{"compound": "NaCo2F7", "space_group": "C2/c", "method": "DFT-r2SCAN", "total spin moment per formula unit [μB]": 0.00}
{"compound": "NaSnPS", "space_group": "I212121", "method": "r2SCAN+rVV10", "total magnetic moment [μB/formula unit]": 0.00}
{"compound": "hafnium iron zinc germanide HfFe4Zn2Ge", "space_group": "#123", "method": "DFT (LDA)", "remark": "another spin order may be lower", "total magnetic moment [μB per formula unit]": 4.52}
{"compound": "bismuth scandium tin oxide BiScSnO6", "space_group": "#102", "method": "r2SCAN+rVV10", "net magnetisation per formula unit [μB]": 0.00}
{"compound": "barium bismuth niobium oxide Ba2BiNbO6", "space_group": "#148", "method": "DFT-PBE", "net moment [μB/formula unit]": 0.00}
{"compound": "intermetallic Ba5AuBi2", "space_group": "#140", "method": "DFT-PBE", "magnetic moment [μB per formula unit]": 0.00}
{"compound": "Y2TeS", "space_group": "R3m", "method": "DFT-r2SCAN", "net magnetic moment [μB/formula unit]": 0.00}
{"compound": "cobalt nickel zinc oxide CoNiZn2O4", "space_group": "#12", "method": "DFT-r2SCAN", "magnetic moment [μB per formula unit]": 0.00}